Simulation summary

Sr2InSnO6 (P21/c, #14) by r2SCAN meta-GGA => density 6.08 g/cm³
MnCoAsF (Pm, #6) by r2SCAN+rVV10 => density 6.78 g/cm³, energy above competing phases 87 meV/atom, cohesive energy 4.29 eV/atom, states at Fermi level 0.22 per eV per atom
La3YW4B16 (Pm, #6) by r2SCAN meta-GGA => density 8.63 g/cm³, energy above competing phases 33 meV/atom, cohesive energy 6.64 eV/atom
In8Ga (I4/mmm, #139) by r2SCAN meta-GGA => density 7.20 g/cm³
Mn2CoGa (Imm2, #44) by r2SCAN meta-GGA => density 7.56 g/cm³, energy above competing phases 40 meV/atom, cohesive energy 3.74 eV/atom, states at Fermi level 0.29 per eV per atom
CoNiPtSi6 (Imm2, #44) by r2SCAN meta-GGA => density 6.48 g/cm³, energy above competing phases 18 meV/atom, cohesive energy 5.20 eV/atom, states at Fermi level 0.13 per eV per atom
Li2GeSe3 (Cc, #9) by r2SCAN+rVV10 => density 3.86 g/cm³, energy above competing phases 6 meV/atom, cohesive energy 3.46 eV/atom
BiSbS (P3m1, #156) by r2SCAN+rVV10 => density 7.00 g/cm³, energy above competing phases 31 meV/atom, cohesive energy 3.03 eV/atom, states at Fermi level 0.05 per eV per atom
Sr8PdN4 (R-3m, #166) by r2SCAN+rVV10 => density 4.00 g/cm³, energy above competing phases 28 meV/atom, cohesive energy 3.70 eV/atom, states at Fermi level 0.25 per eV per atom
CoSi3 (P-3m1, #164) by r2SCAN meta-GGA => density 4.37 g/cm³, energy above competing phases 95 meV/atom, cohesive energy 4.89 eV/atom, states at Fermi level 0.37 per eV per atom
Mg2ZnSb2 (P3m1, #156) by r2SCAN meta-GGA => density 4.82 g/cm³, energy above competing phases 19 meV/atom, cohesive energy 2.33 eV/atom
a-Al2O3-ZrO2-HfO2 (molar ratio 46:39.4:14.6) by r2SCAN+rVV10 (remark: a learned potential made the glass) => density 4.754 g/cm³, Young's modulus 157.340 GPa, mean coordination of the cations 5.316, mean bond length 1.953 Å, formation energy -3.402 eV/atom
Sc2VTe5 (Pc, #7) by r2SCAN+rVV10 => density 5.71 g/cm³, energy above competing phases 27 meV/atom, cohesive energy 4.31 eV/atom
NbCuSi (Cmcm) by r2SCAN meta-GGA => density 6.98 g/cm³, energy above competing phases 375 meV/atom, cohesive energy 5.15 eV/atom, states at Fermi level 0.43 per eV per atom
In6AsSb5 (P3m1, #156) by DFT (PBEsol) => density 5.661 g/cm³, mean distance to the nearest neighbour 2.774 Å, lattice constant a 4.564 Å, lattice constant c 22.32 Å, mean distance from the In site to its 4 nearest neighbours 2.794 Å
AgLiAl2Te4 (I-4, #82) by DFT (PBEsol) => density 4.757 g/cm³, mean distance to the nearest neighbour 2.655 Å, lattice constant a 6.299 Å, lattice constant c 11.95 Å, mean distance from the Li site to its 4 nearest neighbours 2.718 Å